Calculated properties

## orthorhombic La2FeC (Immm, #71)
r2SCAN + SOC results
magnetic anisotropy constant: 0.17 MJ/m³

## tetragonal TaCo4 (I4/m, #87)
PBEsol results
remark: doubtful: it relaxed to a cell whose proportions differ from the given one's by over 8%
density of states within about 0.2 eV of the Fermi level: 1.342 states/eV per atom
spin polarisation near the Fermi level: -18.35 %
largest spin moment on one atom: 0.895 μB

## BeTe0.108Se0.892 (F-43m), random alloy
r2SCAN results
mean nearest neighbour distances (Be–Te): 2.39 Å
mean nearest neighbour distances (Be–Se): 2.24 Å

## rhombohedral RbMnBr2Cl (R-3m, #166)
HSE06 results
sizes of the largest moments within atomic spheres (Mn): 4.53 μB

## BaSrZn2F8 (I-4), at 300 K
r2SCAN results
median free path (heat carriers): 5.9 nm
median speed (heat carriers): 2.0 km/s
median lifetime (heat carriers): 2.7 ps

## P4/mmm NbIr(110) on Pm-3m LaAlO3(110)
r2SCAN+rVV10 with HSE06 band edges results
remark: this method failed a lab check: a barrier's change between two metals on one substrate
electron barrier: 1.34 eV
hole barrier: 3.52 eV

## cubic Mg2Hg2SF6 (Fd-3m, #227)
r2SCAN results
mean electron effective mass: 0.47 electron masses

## triclinic SbPS4 (antimony thiophosphate) (P-1, #2), N_S, Wyckoff 2i, x = 0.45, y = 0.08, z = 0.7, growth conditions giving the defect its lowest formation energy
r2SCAN+rVV10 with HSE06 band edges results
remark: further charges may be stable
formation energy with Fermi level in mid gap: 1.62 eV

## monoclinic ordered SrSe0.25S0.75 (C2/m, #12), F_Se, at the chemical potential limit most favorable to the defect
r2SCAN+rVV10 with HSE06 band edges results
remark: further charges may be stable
formation energy with Fermi level at valence band top (charge +1): -1.94 eV
formation energy with Fermi level at valence band top (charge -1): 4.81 eV

## (NH4)3P3O6N3H3·H2O (P21)
r2SCAN+rVV10 results
mean Bader charge (P): 3.76 e
mean Bader charge (O): -1.50 e
mean Bader charge (N): -1.61 e
mean Bader charge (H): 0.52 e

## tetragonal Er4Si2O7S3 (I41/amd, #141)
r2SCAN results
electrons per atom (filled shells, Er 5d): 1.4
band centre from the valence band top (filled shells, Er 5d): -4.09 eV
electrons per atom (filled shells, Si 3p): 0.9
band centre from the valence band top (filled shells, Si 3p): -6.49 eV
electrons per atom (filled shells, O 2p): 5.0
band centre from the valence band top (filled shells, O 2p): -4.86 eV

## amorphous 76ZnO·24HfO2
r2SCAN+rVV10 results
remark: a learned potential made the glass
harmonic heat capacity (100 K): 0.190 J/(g K)
harmonic heat capacity (150 K): 0.267 J/(g K)
harmonic heat capacity (200 K): 0.325 J/(g K)
harmonic heat capacity (250 K): 0.367 J/(g K)
harmonic heat capacity (300 K): 0.396 J/(g K)
harmonic heat capacity (400 K): 0.433 J/(g K)

## HgIn6Te4 (P-1)
r2SCAN+rVV10 results
shear modulus: 11.8 GPa
Young's modulus: 31.9 GPa
Poisson ratio: 0.35
density: 6.95 g/cm³
hydrostatic bulk modulus: 35.5 GPa
universal anisotropy index: 1.9

## Ga2B2N2SbAs (Cm)
r2SCAN+D4 results
remark: doubtful: it includes the strain energy of another functional's geometry
energy of mixing from GaBNSb and GaBNAs in the P3m1 structure: 22.95 meV/atom

## orthorhombic La5Ru2Au2 (Cmce, #64)
r2SCAN results
formation energy: -0.54 eV per atom

## hexagonal Mg14CuGa (P-6m2, #187)
r2SCAN results
formation energy: 0.01 eV per atom